DFT results

Within r2SCAN with HSE06's shift, glassy SiCN:H (41 at.% Si, 31 at.% C, 13 at.% N and 15 at.% H, ρ = 2.603 g/cm³) (remark: a learned potential made the glass; this method failed a lab check: refractive index) is found to have an index of refraction (n) for 633 nm light of 2.447.
Within r2SCAN with HSE06 band edges, a manganese interstitial in ZnO (at the allowed chemical potentials that minimize its formation energy) (remark: further charges may be stable) is found to have a defect formation energy ΔHD,q (q = +4, EF = EV) of -2.58 eV and a defect formation energy ΔHD,q (q = +3, EF = EV) of -2.41 eV.
RbK3In2Br6 (space group C2/m) was studied in r2SCAN+rVV10, where its calculated Eg (direct) equals 3.31 eV.
Within r2SCAN, Ni8P (space group I4/mmm, tetragonal) is found to have a nickel 3d density of states at the Fermi energy per eV per nickel atom of 0.81 and a phosphorus 3p density of states at the Fermi energy per eV per phosphorus atom of 0.26.